First-principles data

Task: estimate the r2SCAN+D4 result for AuI2Br [P21/c].
Answer: computed band gap 0.6 eV

Q: What does hybrid DFT (HSE06) give for monoclinic HfS2Se4Zr [Pm]?
A: The computed least direct gap is 1.32 eV.

Task: estimate the r2SCAN+rVV10 result for cubic KRbSe [F-43m].
Answer: density 2.83 g/cm³, energy above competing phases 34 meV/atom and cohesive energy 2.75 eV/atom

Task: estimate the optB88-vdW result for PtAg2 [P-3m1].
Answer: volume 17 Å³/atom

Q: What does DFT (r2SCAN) give for trigonal CaP2Zn2 [P-3m1] (-1% uniaxial strain along [0001])?
A: The mean electron effective mass is 0.33 m_e.

Task: estimate the r2SCAN+D4 result for a neutral Al vacancy (site 1 of 5) in GaAl5N6 [P3m1] (48-atom cell, from the pure elements) (remark: doubtful: it includes the strain energy of another functional's geometry).
Answer: formation energy 9.3 eV

Task: estimate the DFT (PBE) result for hexagonal AgAs2Ba2Li [P-6m2].
Answer: computed band gap 0.3 eV

Task: estimate the PBE+D3(BJ) result for triclinic CsSb2Se4 [P-1] (+3% biaxial strain in the (001) plane).
Answer: computed smallest direct gap 1.194 eV

Q: What does DFT (PBE) give for calcite CCaO3 [R-3c] (at 20 GPa) (remark: doubtful)?
A: The mean electron effective mass is 1.69 m_e.

Task: estimate the DFT (PBEsol) result for shandite (Ni3Pb2S2).
Answer: elastic constant C44 37.77 GPa, Poisson's ratio (Hill average) 0.321, longitudinal speed of sound in a polycrystal 3.542 km/s, transverse speed of sound in a polycrystal 1.818 km/s and elastic Debye temperature 234.8 K

Q: What does DFT (PBE) give for orthorhombic NiScZn [Pnma]?
A: The volume is 16 Å³/atom.

Q: What does HSE06@PBE give for tetragonal AlIn2Sb3 [I-4m2]?
A: The computed band gap is 0.9 eV.